Fe₂Zn₃O₇ (Cmc2₁, #36) / r²SCAN / θCW -236 K
HfCuAu (P4/mmm) / r²SCAN / θCW 89 K
Zn₂CuY₈ (C2/m, #12) / r²SCAN / θCW 48 K
TcBa₃LiO₆ (C2/c, #15) / r²SCAN / θCW 30 K
Ag2CoScF7 (Imma) / r²SCAN+U / θCW -26 K
VP₄O₁₂ (C2/m, #12) / r²SCAN+U / θCW -2.3 K
TiPdTeO₆ (P-31c, #163) / r²SCAN / θCW -133 K
NiSeO₄ (C2/c, #15) / r²SCAN+U / θCW -29 K
MgMn₂P₂O₈F₂ (P1, #1) / r²SCAN+U / θCW 16 K
Ga₃Zn₉Cr₂ (P-3m1, #164) / r²SCAN / θCW -2290 K
RhLiKF₆ (P312, #149) / r²SCAN / θCW 0.29 K
PtMgCuO₄ (Imma, #74) / r²SCAN+U / θCW -57 K